Simulation summary

AmK3O4 (P2/c) was studied in r²SCAN, where its electrons per atom (filled shells, K 3p) equals 5.9, its band centre from the valence band top (filled shells, K 3p) equals -12.96 eV, its electrons per atom (filled shells, Am 6d) equals 1.5, its band centre from the valence band top (filled shells, Am 6d) equals -2.95 eV, its electrons per atom (filled shells, Am 5f) equals 5.8 and its band centre from the valence band top (filled shells, Am 5f) equals -1.37 eV. Within r²SCAN, LiTiO5As (Pnma) is found to have an electrons per atom (filled shells, Ti 3d) of 2.0, a band centre from the valence band top (filled shells, Ti 3d) of -2.70 eV, an electrons per atom (filled shells, As 4s) of 0.5, a band centre from the valence band top (filled shells, As 4s) of -8.52 eV, an electrons per atom (filled shells, As 4p) of 1.1 and a band centre from the valence band top (filled shells, As 4p) of -4.89 eV. Within r²SCAN, Ba3ZrIr2O9 (P63/mmc) is found to have an electrons per atom (filled shells, O 2p) of 5.0 and a band centre from the Fermi level (filled shells, O 2p) of -3.94 eV. Zn3AgCa4 (Pmm2) was studied in r²SCAN, where its electrons per atom (filled shells, Ag 4d) equals 9.9, its band centre from the Fermi level (filled shells, Ag 4d) equals -5.23 eV, its electrons per atom (filled shells, Zn 3d) equals 10 and its band centre from the Fermi level (filled shells, Zn 3d) equals -7.38 eV. CsTlCdF6 (Imma) was studied in r²SCAN, where its electrons per atom (filled shells, Cs 5p) equals 6.0, its band centre from the valence band top (filled shells, Cs 5p) equals -5.82 eV, its electrons per atom (filled shells, Tl 6s) equals 0.6, its band centre from the valence band top (filled shells, Tl 6s) equals -5.41 eV, its electrons per atom (filled shells, Tl 6p) equals 0.5 and its band centre from the valence band top (filled shells, Tl 6p) equals -3.18 eV. Ca3Pa2MgP6 (C2/m) was studied in r²SCAN, where its electrons per atom (filled shells, Pa 6d) equals 3.0, its electrons per atom (filled shells, Pa 5f) equals 1.6, its band centre from the valence band top (filled shells, Pa 5f) equals -0.62 eV, its electrons per atom (filled shells, P 3p) equals 4.2 and its band centre from the valence band top (filled shells, P 3p) equals -1.27 eV. Within r²SCAN, BaSr2CaPd (P4/mmm) is found to have an electrons per atom (filled shells, Ba 5p) of 6.0, a band centre from the Fermi level (filled shells, Ba 5p) of -14.92 eV, an electrons per atom (filled shells, Pd 4d) of 9.7 and a band centre from the Fermi level (filled shells, Pd 4d) of -2.88 eV. Within r²SCAN, Hf2NbVGe2 (Immm) is found to have an electrons per atom (filled shells, Hf 5d) of 3.1, a band centre from the Fermi level (filled shells, Hf 5d) of -2.11 eV, an electrons per atom (filled shells, Nb 4d) of 4.4, a band centre from the Fermi level (filled shells, Nb 4d) of -2.10 eV, an electrons per atom (filled shells, V 3d) of 3.9 and a band centre from the Fermi level (filled shells, V 3d) of -1.54 eV. Within r²SCAN+rVV10, C5H6Br2S5 (P-1) is found to have an electrons per atom (filled shells, C 2p) of 3.2, an electrons per atom (filled shells, H 1s) of 0.6, a band centre from the valence band top (filled shells, H 1s) of -5.52 eV, an electrons per atom (filled shells, S 3p) of 3.8, an electrons per atom (filled shells, Br 4p) of 5.3 and a band centre from the valence band top (filled shells, Br 4p) of -2.02 eV. Within r²SCAN, Zn4AgNi (C2/m) is found to have an electrons per atom (filled shells, Ni 3d) of 9.1, a band centre from the Fermi level (filled shells, Ni 3d) of -1.71 eV, an electrons per atom (filled shells, Ag 4d) of 9.9, a band centre from the Fermi level (filled shells, Ag 4d) of -5.58 eV, an electrons per atom (filled shells, Zn 3d) of 10 and a band centre from the Fermi level (filled shells, Zn 3d) of -7.78 eV. La3Co2Ge2 (Immm) was studied in r²SCAN, where its electrons per atom (filled shells, La 5d) equals 2.2, its band centre from the Fermi level (filled shells, La 5d) equals -1.93 eV, its electrons per atom (filled shells, La 4f) equals 0.2, its band centre from the Fermi level (filled shells, La 4f) equals -1.38 eV, its electrons per atom (filled shells, Co 3d) equals 7.8 and its band centre from the Fermi level (filled shells, Co 3d) equals -2.04 eV. Al2Ag8Mg (C2/m) was studied in r²SCAN, where its electrons per atom (filled shells, Ag 4d) equals 9.8, its band centre from the Fermi level (filled shells, Ag 4d) equals -5.28 eV, its electrons per atom (filled shells, Al 3p) equals 2.7 and its band centre from the Fermi level (filled shells, Al 3p) equals -3.62 eV. Within r²SCAN, Hg2Au2RbCs (P-3m1) is found to have an electrons per atom (filled shells, Cs 5p) of 6.0, a band centre from the Fermi level (filled shells, Cs 5p) of -9.99 eV, an electrons per atom (filled shells, Rb 4p) of 6.0, a band centre from the Fermi level (filled shells, Rb 4p) of -12.36 eV, an electrons per atom (filled shells, Au 5d) of 9.9 and a band centre from the Fermi level (filled shells, Au 5d) of -3.95 eV. In3Zn2Ba8 (P2/m) was studied in r²SCAN, where its electrons per atom (filled shells, Ba 5p) equals 6.0, its band centre from the Fermi level (filled shells, Ba 5p) equals -14.41 eV, its electrons per atom (filled shells, Zn 3d) equals 10, its band centre from the Fermi level (filled shells, Zn 3d) equals -7.02 eV, its electrons per atom (filled shells, In 5s) equals 1.6 and its band centre from the Fermi level (filled shells, In 5s) equals -4.95 eV. Within r²SCAN+U, TaCo2LaBa2O8 (P2/m) is found to have an electrons per atom (filled shells, Co 3d) of 7.2, a band centre from the valence band top (filled shells, Co 3d) of -3.11 eV, an electrons per atom (filled shells, Ta 5d) of 2.3, a band centre from the valence band top (filled shells, Ta 5d) of -5.33 eV, an electrons per atom (filled shells, O 2p) of 5.1 and a band centre from the valence band top (filled shells, O 2p) of -3.38 eV. Within r²SCAN, Pt4Sr2Ge3Si (P-4m2) is found to have an electrons per atom (filled shells, Pt 5d) of 9.1, a band centre from the Fermi level (filled shells, Pt 5d) of -3.82 eV, an electrons per atom (filled shells, Ge 4s) of 1.5, a band centre from the Fermi level (filled shells, Ge 4s) of -9.06 eV, an electrons per atom (filled shells, Ge 4p) of 3.0 and a band centre from the Fermi level (filled shells, Ge 4p) of -3.72 eV.